Simulation summary

[DFT-r2SCAN] Sc2Ir3Si5 (space group C2/c): volume of the conventional unit cell = 625.2 Å³, number of atoms in the cell = 40, volume per atom = 15.63 Å³
[PET-MAD-S 1.6+D3(BJ) (machine-learned potential)] CsNaPH (space group P3m1): volume of the conventional unit cell = 104.8 Å³, number of atoms in the cell = 4
[PBE+rVV10L] cubic HfO2: volume of the conventional unit cell (12 atoms) = 129.6 Å³
[rev-vdW-DF2] SnC6Si (space group Amm2): volume of the conventional unit cell = 251.8 Å³, number of atoms in the cell = 16, volume per atom = 15.74 Å³
[GFN1-xTB (tight binding)] B20 CoSi: volume of the conventional unit cell = 91.89 Å³, number of formula units Z = 4, volume per atom = 11.49 Å³
[DFT-HSE06] BeZnSe2 (space group Pm): volume of the conventional unit cell = 79.75 Å³, number of atoms in the cell = 4, volume per atom = 19.94 Å³
[DFT-PBE] CaC2-type BaC2: volume of the conventional unit cell = 139.6 Å³, number of atoms in the cell = 6, volume per atom = 23.27 Å³
[DFT-r2SCAN] Zr2NbC (space group P-6m2): volume of the conventional unit cell (8 atoms) = 140.2 Å³